First-principles data

Formula; Space group; Method; Result
Ag4GaLa2Zn3; P-4m2, #115; DFT (r2SCAN); resistivity times mean free path along worst axis 27.4 ×10⁻¹⁶ Ω m²
CoHf3; Imm2, #44; DFT (r2SCAN); "resistivity times mean free path along worst axis 33.0 ×10⁻¹⁶ Ω m²; spin polarisation of current 28 %"
MnPd2Au; P4/mmm; DFT (r2SCAN); "resistivity times mean free path along worst axis 13.5 ×10⁻¹⁶ Ω m²; spin polarisation of current 40 %"
UPdSn; P63/mmc; DFT (r2SCAN); resistivity times mean free path along worst axis 48.7 ×10⁻¹⁶ Ω m²
BaGaPRu; P4/nmm, #129; DFT (r2SCAN); resistivity times mean free path along worst axis 228 ×10⁻¹⁶ Ω m²
MnNi5Rh4; C2/m, #12; DFT (r2SCAN); "resistivity times mean free path along worst axis 12.1 ×10⁻¹⁶ Ω m²; spin polarisation of current 27 %"
AlCu2Fe; P4/mmm, #123; DFT (r2SCAN); resistivity times mean free path along worst axis 30.8 ×10⁻¹⁶ Ω m²
Mn5NbV4; P4/mmm, #123; DFT (r2SCAN); resistivity times mean free path along worst axis 334 ×10⁻¹⁶ Ω m²
Co2Cu4La3; C2/m, #12; DFT (r2SCAN); resistivity times mean free path along worst axis 41.0 ×10⁻¹⁶ Ω m²
MgTi2; I4/mmm, #139; DFT (r2SCAN); resistivity times mean free path along worst axis 64.7 ×10⁻¹⁶ Ω m²
Fe3Ti; Cmcm, #63; DFT (r2SCAN); "resistivity times mean free path along worst axis 11.4 ×10⁻¹⁶ Ω m²; spin polarisation of current -6 %"
Pd3AuBi8; R-3; r2SCAN+rVV10; resistivity times mean free path along worst axis 21.0 ×10⁻¹⁶ Ω m²